According to r²SCAN, olivine-type S₄Tm₂Zn (600 K) has a κph of 2.1 W m-1 K-1, a lattice thermal conductivity without isotope scattering of 2.2 W m-1 K-1, a polycrystalline lattice thermal conductivity (100 nm grain size) of 1.4 W m-1 K-1, a phononic thermal diffusivity of 1.2 mm²/s, a volumetric specific heat at constant volume of 1.76 MJ/(m³ K) and a heat-capacity-weighted anharmonic linewidth-to-frequency ratio in percent of 4.4.
When SnO2 (P42/mnm) is measured, the thermal conductivity is 0.295 W/(cm K) (ceramic, 338.2 K, 98 wt% SnO2, bulk density 6.5 g/cm3). According to r²SCAN, rutile tin(IV) oxide (space group P4₂/mnm) (300 K) has a κph of 45 W m-1 K-1, a lattice thermal conductivity without isotope scattering of 48 W m-1 K-1, a polycrystalline lattice thermal conductivity (100 nm grain size) of 23 W m-1 K-1, a phononic thermal diffusivity of 18 mm²/s, a volumetric specific heat at constant volume of 2.54 MJ/(m³ K) and a heat-capacity-weighted anharmonic linewidth-to-frequency ratio in percent of 0.68.
At the r²SCAN level, dipotassium yttrium pentafluoride (K₂YF₅) (space group Pnma) (300 K) shows a κL along a of 1.2 W m-1 K-1, a κL along b of 1.6 W m-1 K-1 and a lattice thermal conductivity along [001] of 1.1 W m-1 K-1.
At the r²SCAN level, platinum disulphide (PtS₂) (space group Fd3̄m) (600 K) shows a κph of 19 W m-1 K-1, a lattice thermal conductivity without isotope scattering of 19 W m-1 K-1, a polycrystalline lattice thermal conductivity (100 nm grain size) of 7.6 W m-1 K-1, a phononic thermal diffusivity of 9.6 mm²/s, a volumetric specific heat at constant volume of 1.92 MJ/(m³ K) and a heat-capacity-weighted anharmonic linewidth-to-frequency ratio in percent of 0.63.
According to r2SCAN+rVV10, LaY3Se6 (space group P21/m) (at 600 K) has a κph of 1.4 W m-1 K-1, a lattice thermal conductivity without isotope scattering of 1.4 W m-1 K-1, a polycrystalline lattice thermal conductivity (100 nm grain size) of 1.2 W m-1 K-1, a phononic thermal diffusivity of 0.93 mm²/s, a volumetric specific heat at constant volume of 1.52 MJ/(m³ K) and a heat-capacity-weighted anharmonic linewidth-to-frequency ratio in percent of 2.7.
At the r²SCAN level, AlBiO₆Ru (space group P4₂nm) (300 K) shows a κL along a of 11 W m-1 K-1, a κL along b of 11 W m-1 K-1 and a lattice thermal conductivity along [001] of 14 W m-1 K-1.
At the r2SCAN+rVV10 level, FeNbTe₃ (space group P2₁/m) (600 K) shows a κL along a of 0.81 W m-1 K-1, a κL along b of 3.6 W m-1 K-1 and a lattice thermal conductivity along [001] of 2.2 W m-1 K-1.
At the r²SCAN level, Fe₂Si₅V₄ (space group Ibam) (300 K) (remark: metallic, and in good metals electrons carry most of the heat; the lattice part leaves out scattering by electrons, so may be too high) shows a κph of 9.6 W m-1 K-1, a lattice thermal conductivity without isotope scattering of 9.7 W m-1 K-1, a polycrystalline lattice thermal conductivity (100 nm grain size) of 6.2 W m-1 K-1, a phononic thermal diffusivity of 3.4 mm²/s, a volumetric specific heat at constant volume of 2.85 MJ/(m³ K) and a heat-capacity-weighted anharmonic linewidth-to-frequency ratio in percent of 0.85.
According to r2SCAN+U, SrMgVF6 (space group P-31c) (at 300 K) has a κph of 4.1 W m-1 K-1, a lattice thermal conductivity without isotope scattering of 4.1 W m-1 K-1, a polycrystalline lattice thermal conductivity (100 nm grain size) of 3.1 W m-1 K-1, a phononic thermal diffusivity of 1.7 mm²/s, a volumetric specific heat at constant volume of 2.47 MJ/(m³ K) and a heat-capacity-weighted anharmonic linewidth-to-frequency ratio in percent of 2.4.
At the r2SCAN+rVV10 level, Pb2PdBr6 (space group P21/c) (at 300 K) shows a κL along a of 0.43 W m-1 K-1, a κL along b of 0.40 W m-1 K-1 and a lattice thermal conductivity along [001] of 0.40 W m-1 K-1.
At the r2SCAN+U level, MgMn2O4 (space group I41/amd) (at 600 K) shows a κph of 9.6 W m-1 K-1, a lattice thermal conductivity without isotope scattering of 9.6 W m-1 K-1, a polycrystalline lattice thermal conductivity (100 nm grain size) of 6.5 W m-1 K-1, a phononic thermal diffusivity of 2.8 mm²/s, a volumetric specific heat at constant volume of 3.49 MJ/(m³ K) and a heat-capacity-weighted anharmonic linewidth-to-frequency ratio in percent of 2.4.
At the r2SCAN+rVV10 level, Br₆Na₃Sm (space group R3̄) (300 K) shows a κL along a of 0.51 W m-1 K-1, a κL along b of 0.51 W m-1 K-1 and a lattice thermal conductivity along [001] of 0.79 W m-1 K-1.
According to r²SCAN, Li3As (space group P63/mmc) (at 300 K) has a κph of 3.3 W m-1 K-1, a lattice thermal conductivity without isotope scattering of 3.4 W m-1 K-1, a polycrystalline lattice thermal conductivity (100 nm grain size) of 2.7 W m-1 K-1, a phononic thermal diffusivity of 1.5 mm²/s, a volumetric specific heat at constant volume of 2.22 MJ/(m³ K) and a heat-capacity-weighted anharmonic linewidth-to-frequency ratio in percent of 6.3.
According to r2SCAN+U+rVV10, MoO(PO4) (space group P4/n) (at 600 K) has a κph of 5.3 W m-1 K-1, a lattice thermal conductivity without isotope scattering of 5.3 W m-1 K-1, a polycrystalline lattice thermal conductivity (100 nm grain size) of 4.0 W m-1 K-1, a phononic thermal diffusivity of 1.7 mm²/s, a volumetric specific heat at constant volume of 3.14 MJ/(m³ K) and a heat-capacity-weighted anharmonic linewidth-to-frequency ratio in percent of 2.3.
According to r²SCAN, CrMg₆S₈ (space group Fm3̄m) (300 K) (remark: metallic, and in good metals electrons carry most of the heat; the lattice part leaves out scattering by electrons, so may be too high) has a κph of 3.8 W m-1 K-1, a lattice thermal conductivity without isotope scattering of 3.8 W m-1 K-1, a polycrystalline lattice thermal conductivity (100 nm grain size) of 2.9 W m-1 K-1, a phononic thermal diffusivity of 1.8 mm²/s, a volumetric specific heat at constant volume of 2.05 MJ/(m³ K) and a heat-capacity-weighted anharmonic linewidth-to-frequency ratio in percent of 2.2.
According to r²SCAN, alpha-GeO₈P₂Sr (300 K) has a κph of 3.4 W m-1 K-1, a lattice thermal conductivity without isotope scattering of 3.4 W m-1 K-1, a polycrystalline lattice thermal conductivity (100 nm grain size) of 2.6 W m-1 K-1, a phononic thermal diffusivity of 1.5 mm²/s, a volumetric specific heat at constant volume of 2.19 MJ/(m³ K) and a heat-capacity-weighted anharmonic linewidth-to-frequency ratio in percent of 2.0.
At the r²SCAN level, Dy₂S₅Sn (space group Pbam) (600 K) shows a κph of 1.8 W m-1 K-1, a lattice thermal conductivity without isotope scattering of 1.9 W m-1 K-1, a polycrystalline lattice thermal conductivity (100 nm grain size) of 1.5 W m-1 K-1, a phononic thermal diffusivity of 0.95 mm²/s, a volumetric specific heat at constant volume of 1.95 MJ/(m³ K) and a heat-capacity-weighted anharmonic linewidth-to-frequency ratio in percent of 4.1.
At the r²SCAN level, Ho₂O₂Se (space group P3̄m1) (600 K) shows a κL along a of 8.1 W m-1 K-1, a κL along b of 8.1 W m-1 K-1 and a lattice thermal conductivity along [001] of 5.0 W m-1 K-1.
According to r2SCAN+rVV10, BaSr2As2 (space group P-3m1) (at 300 K) has a κph of 2.2 W m-1 K-1, a lattice thermal conductivity without isotope scattering of 2.2 W m-1 K-1, a polycrystalline lattice thermal conductivity (100 nm grain size) of 1.6 W m-1 K-1, a phononic thermal diffusivity of 1.9 mm²/s, a volumetric specific heat at constant volume of 1.13 MJ/(m³ K) and a heat-capacity-weighted anharmonic linewidth-to-frequency ratio in percent of 2.5.
According to r²SCAN, AsCuNa₂ (space group Cmcm) (300 K) has a κL along a of 1.8 W m-1 K-1, a κL along b of 1.9 W m-1 K-1 and a lattice thermal conductivity along [001] of 2.8 W m-1 K-1.
At the r²SCAN level, monoclinic silicon diphosphate (600 K) shows a κph of 4.4 W m-1 K-1, a lattice thermal conductivity without isotope scattering of 4.4 W m-1 K-1, a polycrystalline lattice thermal conductivity (100 nm grain size) of 3.9 W m-1 K-1, a phononic thermal diffusivity of 1.4 mm²/s, a volumetric specific heat at constant volume of 3.08 MJ/(m³ K) and a heat-capacity-weighted anharmonic linewidth-to-frequency ratio in percent of 2.7.
At the r²SCAN level, BiCsO₂ (space group C2/c) (300 K) shows a κph of 1.4 W m-1 K-1, a lattice thermal conductivity without isotope scattering of 1.4 W m-1 K-1, a polycrystalline lattice thermal conductivity (100 nm grain size) of 1.1 W m-1 K-1, a phononic thermal diffusivity of 0.91 mm²/s, a volumetric specific heat at constant volume of 1.49 MJ/(m³ K) and a heat-capacity-weighted anharmonic linewidth-to-frequency ratio in percent of 4.8.
According to r²SCAN, Mn₂Se₄Si (space group Pnma) (300 K) has a κph of 1.8 W m-1 K-1, a lattice thermal conductivity without isotope scattering of 1.8 W m-1 K-1, a polycrystalline lattice thermal conductivity (100 nm grain size) of 1.4 W m-1 K-1, a phononic thermal diffusivity of 1.1 mm²/s, a volumetric specific heat at constant volume of 1.68 MJ/(m³ K) and a heat-capacity-weighted anharmonic linewidth-to-frequency ratio in percent of 2.6.
According to r²SCAN, Cu2SnSeS2 (space group Cmc21) (at 300 K) has a κL along a of 4.4 W m-1 K-1, a κL along b of 5.0 W m-1 K-1 and a lattice thermal conductivity along [001] of 5.4 W m-1 K-1.